First-principles data

orthorhombic B₂Li₂Na₂O₅ (Cmcm, #63), evaluated at temperature T = 300 K by r2SCAN → median MFP of heat-carrying phonons 2.9 nm, thermal-conductivity-weighted median phonon group velocity 2.9 km s⁻¹, median lifetime of heat-carrying phonons 0.88 ps
hcp titanium, evaluated at temperature T = 300 K by r2SCAN → median MFP of heat-carrying phonons 12 nm, thermal-conductivity-weighted median phonon group velocity 3.2 km s⁻¹, median lifetime of heat-carrying phonons 3.5 ps
Cd4Te3Se (Pmm2), at 300 K by r2SCAN+rVV10 → median MFP of heat-carrying phonons 160 nm, thermal-conductivity-weighted median phonon group velocity 1.7 km s⁻¹, median lifetime of heat-carrying phonons 89 ps
SrMg2Bi2 (P-3m1), at 300 K by r2SCAN+rVV10 → median MFP of heat-carrying phonons 43 nm, thermal-conductivity-weighted median phonon group velocity 1.6 km s⁻¹, median lifetime of heat-carrying phonons 28 ps
MgHfO3 (R3c), at 600 K by r2SCAN → median MFP of heat-carrying phonons 30 nm, thermal-conductivity-weighted median phonon group velocity 3.2 km s⁻¹, median lifetime of heat-carrying phonons 8.9 ps
rhombohedral indium(III) selenide (In₂Se₃) (R3̄c, #167), evaluated at temperature T = 600 K by r2SCAN+rVV10 → median MFP of heat-carrying phonons 10 nm, thermal-conductivity-weighted median phonon group velocity 1.8 km s⁻¹, median lifetime of heat-carrying phonons 4.9 ps
orthorhombic CaO₅Ti₂ (Pbam, #55), evaluated at temperature T = 300 K by r2SCAN → median MFP of heat-carrying phonons 16 nm, thermal-conductivity-weighted median phonon group velocity 3.7 km s⁻¹, median lifetime of heat-carrying phonons 3.4 ps
monoclinic In₂SSe₂ (C2/m, #12), evaluated at temperature T = 300 K by r2SCAN+rVV10 → median MFP of heat-carrying phonons 32 nm, thermal-conductivity-weighted median phonon group velocity 1.7 km s⁻¹, median lifetime of heat-carrying phonons 16 ps
orthorhombic Ba₃PtS₂ (Immm, #71), evaluated at temperature T = 300 K by r2SCAN+rVV10 → median MFP of heat-carrying phonons 34 nm, thermal-conductivity-weighted median phonon group velocity 1.5 km s⁻¹, median lifetime of heat-carrying phonons 24 ps
Be3P2 (P42/nmc), at 300 K by r2SCAN → median MFP of heat-carrying phonons 53 nm, thermal-conductivity-weighted median phonon group velocity 4.7 km s⁻¹, median lifetime of heat-carrying phonons 9.9 ps
SrVO3Cl (Pnma), at 600 K by r2SCAN → median MFP of heat-carrying phonons 1.4 nm, thermal-conductivity-weighted median phonon group velocity 2.9 km s⁻¹, median lifetime of heat-carrying phonons 0.55 ps
double perovskite BiO₆Sr₂Y, evaluated at temperature T = 300 K by r2SCAN → median MFP of heat-carrying phonons 45 nm, thermal-conductivity-weighted median phonon group velocity 3.0 km s⁻¹, median lifetime of heat-carrying phonons 12 ps
cervantite (antimony tetroxide), evaluated at temperature T = 600 K by r2SCAN → median MFP of heat-carrying phonons 17 nm, thermal-conductivity-weighted median phonon group velocity 2.7 km s⁻¹, median lifetime of heat-carrying phonons 6.6 ps
KNiAsO4 (R-3), at 600 K by r2SCAN+U → median MFP of heat-carrying phonons 26 nm, thermal-conductivity-weighted median phonon group velocity 2.9 km s⁻¹, median lifetime of heat-carrying phonons 7.9 ps
CaLaAsTe (R3m), at 600 K by r2SCAN+rVV10 → median MFP of heat-carrying phonons 17 nm, thermal-conductivity-weighted median phonon group velocity 1.9 km s⁻¹, median lifetime of heat-carrying phonons 8.3 ps
rhombohedral Ba₃IrLaO₆ (R3̄c, #167), evaluated at temperature T = 300 K by r2SCAN → median MFP of heat-carrying phonons 27 nm, thermal-conductivity-weighted median phonon group velocity 2.3 km s⁻¹, median lifetime of heat-carrying phonons 11 ps
rhombohedral Mn₃S₆Ti (R3, #146), evaluated at temperature T = 300 K by r2SCAN → median MFP of heat-carrying phonons 20 nm, thermal-conductivity-weighted median phonon group velocity 2.8 km s⁻¹, median lifetime of heat-carrying phonons 5.6 ps
triclinic C₆Ca₃FeMg₂O₁₈ (P1̄, #2), evaluated at temperature T = 600 K by r2SCAN+U → median MFP of heat-carrying phonons 8.3 nm, thermal-conductivity-weighted median phonon group velocity 3.5 km s⁻¹, median lifetime of heat-carrying phonons 1.9 ps
trigonal BiO₆PtSb (P3̄1c, #163), evaluated at temperature T = 300 K by r2SCAN → median MFP of heat-carrying phonons 36 nm, thermal-conductivity-weighted median phonon group velocity 2.2 km s⁻¹, median lifetime of heat-carrying phonons 17 ps
orthorhombic CrS₆Y₃ (Pnnm, #58), evaluated at temperature T = 600 K by r2SCAN → median MFP of heat-carrying phonons 7.7 nm, thermal-conductivity-weighted median phonon group velocity 2.8 km s⁻¹, median lifetime of heat-carrying phonons 2.8 ps
γ-yttrium disilicate, evaluated at temperature T = 300 K by r2SCAN → median MFP of heat-carrying phonons 34 nm, thermal-conductivity-weighted median phonon group velocity 3.4 km s⁻¹, median lifetime of heat-carrying phonons 8.7 ps
monoclinic AlMgO₅P (P2₁/c, #14), evaluated at temperature T = 600 K by r2SCAN → median MFP of heat-carrying phonons 26 nm, thermal-conductivity-weighted median phonon group velocity 3.8 km s⁻¹, median lifetime of heat-carrying phonons 5.6 ps
trigonal AsO₆SrTa (P312, #149), evaluated at temperature T = 300 K by r2SCAN → median MFP of heat-carrying phonons 24 nm, thermal-conductivity-weighted median phonon group velocity 2.6 km s⁻¹, median lifetime of heat-carrying phonons 9.2 ps
monoclinic calcium tungstate (CaWO₄) (P2/c, #13), evaluated at temperature T = 300 K by r2SCAN → median MFP of heat-carrying phonons 7.5 nm, thermal-conductivity-weighted median phonon group velocity 2.6 km s⁻¹, median lifetime of heat-carrying phonons 3.1 ps
monoclinic Ca₂HfO₆Zr (P2₁/c, #14), evaluated at temperature T = 600 K by r2SCAN → median MFP of heat-carrying phonons 16 nm, thermal-conductivity-weighted median phonon group velocity 3.4 km s⁻¹, median lifetime of heat-carrying phonons 3.6 ps
triclinic B₆Ba₃Ge₂O₁₆ (P1̄, #2), evaluated at temperature T = 300 K by r2SCAN → median MFP of heat-carrying phonons 8.6 nm, thermal-conductivity-weighted median phonon group velocity 2.4 km s⁻¹, median lifetime of heat-carrying phonons 4.1 ps
WAl4 (Cm), at 300 K by r2SCAN → median MFP of heat-carrying phonons 34 nm, thermal-conductivity-weighted median phonon group velocity 3.4 km s⁻¹, median lifetime of heat-carrying phonons 9.4 ps
cubic chromium (Cr) (Im3̄m, #229), evaluated at temperature T = 600 K by r2SCAN → median MFP of heat-carrying phonons 110 nm, thermal-conductivity-weighted median phonon group velocity 3.3 km s⁻¹, median lifetime of heat-carrying phonons 21 ps
triclinic AgF₆Pd (P1̄, #2), evaluated at temperature T = 300 K by r2SCAN → median MFP of heat-carrying phonons 12 nm, thermal-conductivity-weighted median phonon group velocity 2.0 km s⁻¹, median lifetime of heat-carrying phonons 5.8 ps
Zr2RuPtBi2 (I-42d), at 300 K by r2SCAN → median MFP of heat-carrying phonons 81 nm, thermal-conductivity-weighted median phonon group velocity 2.1 km s⁻¹, median lifetime of heat-carrying phonons 35 ps
monoclinic Cr₅RbS₈ (C2/m, #12), evaluated at temperature T = 300 K by r2SCAN → median MFP of heat-carrying phonons 16 nm, thermal-conductivity-weighted median phonon group velocity 2.5 km s⁻¹, median lifetime of heat-carrying phonons 6.6 ps
rhombohedral tin sesquioxide (Sn₂O₃) (R3̄, #148), evaluated at temperature T = 600 K by r2SCAN+rVV10 → median MFP of heat-carrying phonons 81 nm, thermal-conductivity-weighted median phonon group velocity 2.9 km s⁻¹, median lifetime of heat-carrying phonons 26 ps